Within r²SCAN+rVV10, F6Hg2Ru (space group C2/m, No. 12) is found to have a conventional cell volume (18 atoms) of 269.8 Å³.

Be3B7N7Te3 (space group P1) was studied in DFT-r2SCAN, where its volume of the unit cell (Z = 4) equals 1110 Å³ and its volume per atom equals 13.88 Å³.

Within PET-OMat-S (machine-learned potential), cubic BaF2 (space group Fm-3m) is found to have a cell volume (Z = 4) of 247.9 Å³.

Within r²SCAN+rVV10, C8H7KS2 (space group P2_1/c, No. 14) is found to have a cell volume V of 899.3 Å³ and a number of formula units Z of 4.

HfPt2 (space group Cmcm, No. 63) was studied in SevenNet-0 (machine-learned potential), where its conventional cell volume (12 atoms) equals 206.8 Å³.

GaSSe (space group P-1, No. 2) was studied in r²SCAN+D3(BJ), where its volume of the unit cell (6 atoms) equals 137.0 Å³ and its volume per atom equals 22.83 Å³.

N5Sc3Ti3 (space group Cm, No. 8) was studied in DFT-r2SCAN, where its volume of the conventional unit cell (22 atoms) equals 249.7 Å³.

AgPt2Y5 (space group I4/mcm, No. 140) was studied in DFT-r2SCAN, where its volume of the conventional unit cell equals 810.9 Å³ and its number of formula units Z equals 4.

As2Zr3 (space group Pnma, No. 62) was studied in r²SCAN+D3(BJ)-ATM, where its unit cell volume (Z = 4) equals 400.1 Å³.

GePtZr2 (space group P2_1/m, No. 11) was studied in DFT-PBEsol, where its unit cell volume (Z = 2) equals 151.2 Å³.

Within DFT-PBEsol, AlCdInS2Te2 (space group C2, No. 5) is found to have a volume of the unit cell of 397.2 Å³ and a number of formula units Z of 2.

K2Mg2SnTe4 (space group C2/m, No. 12) was studied in DFT-PBEsol, where its unit cell volume (18 atoms) equals 606.0 Å³.

Within AM05, zinc blende GeSi (space group F-43m, No. 216) is found to have a unit cell volume of 173.6 Å³ and a number of formula units Z of 4.

Ruddlesden-Popper Ba2SnO4 (space group I4/mmm) was studied in DFT-r2SCAN, where its cell volume V equals 230.6 Å³, its number of formula units Z equals 2 and its volume per atom equals 16.47 Å³.

C3NbTa2 (space group Ima2, No. 46) was studied in DFT (LDA), where its cell volume (Z = 4) equals 280.7 Å³.

ordered Sn0.25Ge0.75 (space group Cmcm, No. 63) was studied in PET-MAD-S 1.6 (machine-learned potential), where its unit cell volume (16 atoms) equals 415.6 Å³ and its volume per atom equals 25.98 Å³.